Computed values

| Formula | Symmetry | System | Theory | Result |
|---|---|---|---|---|
| trigonal AlIn3P2As2 | P3m1 | neutral P antisite on the Al site (PAl), 32-atom cell | sX-LDA | calculated HOMO-LUMO energy gap ΔEHL 0.000 eV |
| tetragonal In2CuAgSe4 (110) surface | I-4 | Se-terminated, with AgIn beneath, from the bulk band edges | r²SCAN+rVV10 | E_vac − E_VBM 5.28 eV |
| tetragonal Al2Au2Sr | I4/mmm | - | WC | ΔEf -0.68 eV per atom |
| trigonal ThLiRbCl6 | P-31c | - | r²SCAN+rVV10 | mean atomic volume 31.7 Å³ per atom |
| monoclinic Al7InN8 | Cm | C replacing N (CN), site 2a at 0.28 0 0.67 | r²SCAN with HSE06 band edges | ZPL (e⁻ capture at q = 0) 2.76 eV; relaxation energy E_rel (electron capture, initial charge 0) 0.77 eV; ⟨ħω⟩ (e⁻ capture, initial q = 0) 75 meV; lower bound on the HR factor for electron capture at charge 0 10.2; classical electron capture barrier ΔEb (initial charge 0) 1.28 eV; emission peak energy for radiative electron capture in charge state 0 1.99 eV |
| monoclinic AlAu3Cu | C2/m | - | r2SCAN | free-carrier plasma energy without interband screening 7.07 eV; lowest principal unscreened plasma frequency 6.59 eV; Q_LSP (−ε′/ε″) at 633 nm 1.4; absorptance averaged over the solar spectrum in the opaque limit 24 %; T_vis of a 10 nm film 38 %; bandwidth of hyperbolic dispersion 0.00 eV |
| monoclinic PuSrH2Cl8 | C2/m | - | r²SCAN+rVV10 shifted to the HSE06 gap | calculated onset–gap separation (E_onset − E_gap) 0.83 eV; E_onset (direct absorption, α = 10/μm) 5.01 eV; 589 nm absorption coefficient due to k-conserving transitions 0.00 per μm; ideal solar cell efficiency for a 0.5 μm thick absorber with direct absorption only 3.0 % |
| TiAl on SiGe(001) | - | - | r2SCAN | interfacial energy 0.45 J m-2 |